| Compound | Space group | Functional | Result |
|---|---|---|---|
| Lu3Sc2N5 | R-3m | PET-OMAD-S+D3(BJ) (machine-learned potential) | volume of the conventional unit cell (hexagonal axes, 30 atoms) 353.0 Å³ |
| NbSe3 (niobium triselenide) | P21/m | r²SCAN | volume of the conventional unit cell 542.4 Å³; number of formula units Z 6; volume per atom 22.60 Å³ |
| Rb2NaScCl6 | Fm-3m | HSE06 | volume of the conventional unit cell 1142 Å³; number of atoms in the cell 40 |
| ScGa3Al4N8 | Pm | PET-MAD-S 1.6 (machine-learned potential) | volume of the conventional unit cell 180.0 Å³; number of formula units Z 1; volume per atom 11.25 Å³ |